First-principles data

With DFT (r2SCAN), we obtain for wurtzite AlP (at T = 300 K) a wavenumber below which modes carry 50% of the heat in a polycrystal with 100 nm grains of 152 1/cm and a wavenumber below which modes carry 90% of the heat in a polycrystal with 100 nm grains of 277 1/cm.
With DFT-LDA, we obtain for Te4As3PI4 (P3m1) (+2.4% uniaxial strain along [1-100]) a theoretical min. direct gap of 0.895 eV.
With r²SCAN+U, we obtain for Ac2CoMnO6 (Fm-3m) a mean atomic volume of 12 Å³ per atom.
Calculations on C8H11N7O5 (P-1) with r²SCAN+rVV10 yield an effective electron mass along a direction 2° from [010] of 4.4 m₀.
Calculations on the (001) surface of MgTa2N4 (Cmcm) (ending in half a plane of MgN over N, from the bulk band edges) with hybrid DFT (HSE06) yield a surface ionization energy of 6.4 eV.
Calculations on CsF4Fe (Pbcm) with DFT (r2SCAN) (remark: not the ground state) yield a theoretical widest gap in the density of states around EF of 1.254 eV and a theoretical highest occupied to lowest unoccupied eigenvalue gap of 1.254 eV.
With HSE06 + SOC, we obtain for n-type carriers in AgO6SbSr2 (P21/c) a Seebeck coefficient at 600 K and a carrier concentration of 1e+18 cm⁻³ of -800 uV/K, a Seebeck coefficient at 600 K and a carrier concentration of 1e+19 cm⁻³ of -602 uV/K, a Seebeck coefficient at 600 K and a carrier concentration of 1e+20 cm⁻³ of -403 uV/K and a Seebeck coefficient at 600 K and a carrier concentration of 1e+21 cm⁻³ of -201 uV/K.
Calculations on Ga4Ir2RhSr (R-3m) with DFT (r2SCAN) yield a density of electronic states at εF of 0.42 per eV per atom.
With OFR2, we obtain for B3CMo6 (Amm2) (biaxial ε∥ = -1%, (001) plane) a DOS near EF (about ±0.2 eV) of 0.517 states/eV per atom, an energy relative to the unstrained structure of 2.994 meV atom⁻¹ and a half-trace of the in-plane stress tensor (compression negative) of -4.209 GPa.
With r²SCAN+rVV10, we obtain for MgTe (P63/m) (at T = 300 K) a κ-weighted median phonon group velocity for transport along the least conductive direction of 1.1 km/s and a median heat-carrier lifetime in the least thermally conductive direction of 45 ps.
With DFT (PBEsol), we obtain for CdMg2Nd (Fm-3m) a ΔHf of -0.1 eV atom⁻¹.
Calculations on the (11-20) surface of K6AsBi (P-6m2) (5.9 Å film) with DFT (r2SCAN) yield a γ_surf of 0.2 J m⁻².